formula, symmetry, theory, result
MgZnCr2O6, R3, PBE+U, volume of the unit cell (hexagonal axes) 308.4 Å³; number of atoms in the cell 30; volume per atom 10.28 Å³
Ba2ZrGeO6, I4/mmm, MACE-MPA-0 (machine-learned potential), volume of the unit cell 274.7 Å³; number of formula units Z 2
ZrGeSi, Cmcm, GGA-PBEsol, volume of the unit cell 204.7 Å³; number of formula units Z 4
Al4NiZn3, P4/mmm, r2SCAN meta-GGA, volume of the unit cell 115.7 Å³; number of atoms in the cell 8
MgZnO2, P-4m2, HSEsol, volume of the unit cell 46.32 Å³; number of atoms in the cell 4; volume per atom 11.58 Å³
Cd2Be2SSe3, P3m1, HSE06 hybrid DFT, volume of the unit cell 175.1 Å³; number of formula units Z 1
PtAl4Ge5, Pmma, r2SCAN meta-GGA, volume of the unit cell 830.8 Å³; number of formula units Z 4; volume per atom 20.77 Å³
HfTi3C2N2, R-3m, PET-OMat-S (machine-learned potential), volume of the unit cell (hexagonal axes) 252.0 Å³; number of formula units Z 3
B2 PtAl, Pm-3m, GGA-PBEsol, volume of the unit cell 28.59 Å³; number of atoms in the cell 2
WMo3Te8, Pm, rev-vdW-DF2, volume of the unit cell (12 atoms) 323.1 Å³; volume per atom 26.93 Å³
NaCu6Se4, R-3m, r2SCAN meta-GGA, volume of the unit cell (hexagonal axes) 582.8 Å³; number of formula units Z 3; volume per atom 17.66 Å³
Mo2Ru3Ni3, P-6m2, GGA-PBEsol, volume of the unit cell 101.9 Å³; number of atoms in the cell 8
AgCuSc2S4, I-42m, HSE06 hybrid DFT, volume of the unit cell 362.8 Å³; number of formula units Z 2
NaAg2YCl6, R-3, SevenNet-l3i5 (machine-learned potential), volume of the unit cell (hexagonal axes) 826.0 Å³; number of formula units Z 3
Zr13N15, P-1, r2SCAN meta-GGA, volume of the unit cell 355.6 Å³; number of atoms in the cell 28; volume per atom 12.70 Å³
Hf27Zr26NbN54, P-1, r2SCAN meta-GGA, volume of the unit cell 1275 Å³; number of formula units Z 1; volume per atom 11.81 Å³